Simulation summary

When FeV$_{3}$O$_{8}$ in #2 is calculated with r2SCAN+U, the spacing between the uppermost valence band and the next one of like spin is 0.06 eV.

When PuS$_{2}$Cl$_{2}$ in #12 is calculated with r2SCAN+rVV10 shifted to the HSE06 gap, the direct optical absorption onset E$_{onset}$ at 10 μm⁻¹ is 1.75 eV and the maximum theoretical PV efficiency for a 0.5-micrometer-thick absorber (direct absorption only) is 29.2 %.

We ran r2SCAN+U on AlVO$_{3}$ in #1 and found that its linear pressure coefficient of E$_{g}$ is -10.2 meV/GPa, its calculated derivative of the band gap with respect to ln V is 1.69 eV, its calculated hydrostatic deformation potential of the lowest direct gap (dE/d ln V) is 1.70 eV, its d ln μ/d ln V of the magnetic moment μ is 0.22 and its K is 167 GPa.

When LiHgPS$_{4}$ in #82 (at 300 K) is calculated with r2SCAN, the third- to second-order force ratio F$_{3}$/F$_{2}$ in percent at classical thermal displacements is 19, the 100 × τ$_{4ph}$⁻¹/τ$_{total}$⁻¹ for heat-carrying modes is 35 and the off-diagonal contribution to lattice thermal conductivity in percent is 18.

We ran r2SCAN+rVV10 on a-La$_{0.59}$Hf$_{0.31}$Pb$_{0.05}$Te$_{0.05}$O$_{1.66}$ (remark: a learned potential made the glass; this method failed its lab check; its conductivities tend to be low) and found that its thermal conductivity (Allen-Feldman, 300 K) is 0.696 W/(m·K) and its coefficient of thermal diffusivity at room temperature is 0.322 mm²/s.

We ran r2SCAN+rVV10 on ordered Sn$_{0.5}$Ge$_{0.5}$S in #6 and found that its energy above the ground-state hull is 53 meV/atom, its crystal binding energy relative to isolated atoms is 3.78 eV/atom, its mass per unit volume is 4.56 g cm⁻³ and its DFT+SOC formation energy is -0.356 eV/atom.

We ran r2SCAN+rVV10 on rhombohedral PtCoO$_{2}$(01-12) deposited on tetragonal AlInP$_{2}$(100) [zincblende (110)] (remark: this method failed a lab check: work of separation) and found that its work of separation is 1.43 J m-2.

When Ca2RuO4 in Pbca is calculated with HSE06, the clamped-ion dielectric permittivity ε(∞) is 4.93, the refr. index is 2.22, the n$_{max}$ − n$_{min}$ is 0.138, the below-gap reflectance is 0.144 and the electronic dipole polarizability is 12.1 Å³ per formula unit.

We ran HSE06 on Li$_{2}$SnTe$_{3}$ in #8 (Imm2 order) and found that its calculated band gap is 1.14 eV.

We ran SevenNet-l3i5 (machine-learned potential) on Co4Al4Si3Ge in I4mm and found that its Hill-averaged shear modulus G$_{H}$ is 31.39 GPa, its E$_{Hill}$ is 87.67 GPa, its frequency of the highest optical mode at Γ in the computed cell is 366.4 1/cm, its enthalpy of mixing ΔH$_{mix}$ from the P4/nmm end members CoAlGe and CoAlSi is -2.834 meV/atom, its Poisson's ratio ν$_{H}$ in the Hill approximation is 0.397 and its longitudinal wave velocity of the polycrystalline aggregate is 6.003 km/s.

When HfVSi$_{2}$O$_{7}$ in #5 (at 3 GPa) is calculated with HSE06 (remark: without LO-TO splitting), the highest-frequency Γ mode without LO–TO splitting is 1208 1/cm.

We ran r2SCAN+rVV10 on C$_{10}$H$_{12}$N$_{2}$O$_{8}$S$_{2}$ in #2 and found that its density of states effective mass for electrons is 9.8 mₑ, its electron effective density of states (Nc) at room temperature is 7.7e+20 per cm³, its spacing of the two lowest CBs is 0.24 eV, its hole density-of-states effective mass is 21 mₑ, its hole effective density of states (Nv) at room temperature is 2.4e+21 per cm³ and its VB1–VB2 splitting is 0.09 eV.

We ran r2SCAN+rVV10 shifted to the HSE06 gap on C$_{10}$H$_{12}$Br$_{2}$CuN$_{4}$O$_{2}$ in #2 and found that its calculated excess of the optical onset over the energy gap is 0.09 eV, its direct optical absorption onset E$_{onset}$ at 10 μm⁻¹ is 3.84 eV, its α$_{dir}$(589 nm) is 0.00 per μm and its maximum theoretical PV efficiency for a 0.5-micrometer-thick absorber (direct absorption only) is 4.9 %.

When the (10-1) surface of pavonite (AgBi$_{3}$S$_{5}$) is calculated with r2SCAN+rVV10, the surface energy is 0.55 J m-2.

We ran r2SCAN+rVV10 on Im-3m W(110) on Ia-3 Gd2O3(110) (remark: this method failed a lab check: work of separation) and found that its work of separation is 1.65 J m-2.

When S vacancy in KAg5S3 in P-62c (site 6h at 0.09 0.87 0.25) is calculated with HSE06 (remark: further charges may be stable), the transition level ε(+1/0) measured from the VBM is 0.32 eV and the transition level ε(+1/0) measured down from the CBM is 0.89 eV.

When yttrium scandate (YScO$_{3}$) in #62 is calculated with HSE06, the calculated band gap is 6.33 eV. When YScO3 (amorphous) is measured, the band gap is 6.0 eV (film).

When cubic zirconium nitride (100) deposited on hexagonal zinc oxide (10-10) is calculated with r2SCAN+rVV10, the minimum atom–atom distance between film and substrate is 2.04 Å and the interface dipole (ID) is -2.29 eV.

When La$_{3}$RuBi in #194 is calculated with r2SCAN+rVV10 (remark: metallic, and in good metals electrons carry most of the heat), the bulk-to-shear modulus ratio is 2.18, the v$_{l}$ is 2.97 km/s, the transverse sound velocity is 1.58 km/s, the Debye velocity is 1.77 km/s, the Debye characteristic temperature is 170 K and the theoretical minimum κ$_{L}$ is 0.35 W/(m·K).

We ran r2SCAN+U+rVV10 on MnAu2Cl8 in C2/c and found that its energy above the ground-state hull is 0.0 meV/atom, its mass per unit volume is 4.37 g cm⁻³ and its DFT+SOC formation energy is -0.747 eV/atom.

We ran r2SCAN+rVV10 on a-Te$_{0.78}$Se$_{0.14}$Ge$_{0.08}$ (remark: a learned potential made the glass) and found that its mass density ρ$_{m}$ is 5.507 g cm⁻³, its E is 20.388 GPa, its average CN is 2.360, its average distance between bonded atoms is 2.734 Å and its formation energy is 0.069 eV/atom.

When YAl$_{6}$ in #125 is calculated with r2SCAN, the intensity reflection coefficient at 450 nm is 72 %, the intensity reflection coefficient at 550 nm is 66 %, the intensity reflection coefficient at 633 nm is 63 % and the intensity reflection coefficient at 650 nm is 63 %.

When electrons in the conduction band of melilite-type La$_{2}$Be$_{2}$GeO$_{7}$ is calculated with r2SCAN + spin-orbit coupling, the maximum S²σ/τ at room temperature is 3.0 ×10¹⁰ W/(m K² s), the maximum S²σ/τ at 600 K is 6.7 ×10¹⁰ W/(m K² s) and the maximum S²σ/τ at 900 K is 8.6 ×10¹⁰ W/(m K² s).

We ran r2SCAN with HSE06 band edges on Eu incorporated on the Sc sublattice in monoclinic ordered Sc$_{0.125}$Ga$_{0.875}$N in Cm and found that its zero-phonon line energy E$_{ZPL}$ for capture of an electron by the defect with charge +1 is 2.82 eV, its E$_{rel}$ (e⁻ capture at q = +1) is 0.26 eV, its mean phonon energy of the q → q − 1 electron-capture transition with q = +1 is 75 meV, its classical barrier height E$_{b}$ for radiationless electron capture at defect charge +1 is 6.42 eV, its photoluminescence peak energy for radiative recombination of a conduction-band electron with the defect in charge state +1 is 2.56 eV and its emission linewidth at room temperature for electron capture by the +1 charge state is 0.34 eV.

When Ag$_{2}$AlGaSe$_{4}$ in #82 (+1.6% biaxial strain in the (001) plane, other dimensions held) is calculated with r2SCAN, the average nearest-neighbour interatomic distance is 2.489 Å, the shortest Ga–neighbor distance in the first coordination shell is 2.441 Å and the maximum first-shell bond length around gallium is 2.441 Å.

When C$_{7}$H$_{11}$O$_{15}$S$_{2}$Sc$_{3}$ in #2 is calculated with r2SCAN+rVV10, the O 2p electron count per atom (filled states) is 4.9, the band center ε_2p − E$_{VBM}$ of occupied O states is -2.61 eV, the S 3p electron count per atom (filled states) is 1.5 and the band center ε_3p − E$_{VBM}$ of occupied S states is -6.60 eV.

When Br substituting for Se (site 3 of 4) in In3GaSe4 in R3m (1 in 16) is calculated with r2SCAN+D3(BJ) (remark: doubtful: the moment doesn't fit the electron count, so bands are partly filled on this k-mesh), the total spin magnetic moment of the cell is 0.556 μB and the largest local magnetic moment (spin contribution) is 0.056 μB.

When TcOF$_{4}$ in #176 is calculated with r2SCAN+rVV10, the electron effective mass m* is 49.00 mₑ.

We ran r2SCAN on RbPoO$_{2}$(OH) in #2 and found that its energy above the ground-state hull is 0.0 meV/atom, its crystal binding energy relative to isolated atoms is 3.58 eV/atom, its mass per unit volume is 5.60 g cm⁻³ and its DFT+SOC formation energy is -1.192 eV/atom.

We ran r2SCAN on MgZn$_{2}$F$_{6}$ in #162 and found that its C$_{11}$ is 171 GPa, its C$_{12}$ is 86.0 GPa, its C$_{13}$ is 81.1 GPa, its C$_{33}$ is 125 GPa, its C$_{44}$ is 59.4 GPa and its C$_{15}$ is -0.5 GPa.

We ran PBEsol on the (010) surface of GaAl$_{4}$As$_{2}$Sb$_{3}$ in #8 (8.4 Å film) and found that its surface ionization potential (IP) is 4.99 eV.

We ran r2SCAN+rVV10 on Na2MgPuTe4 in P2/m and found that its energy above the ground-state hull is 43 meV/atom, its crystal binding energy relative to isolated atoms is 3.34 eV/atom, its mass per unit volume is 5.66 g cm⁻³ and its DFT+SOC formation energy is -1.119 eV/atom.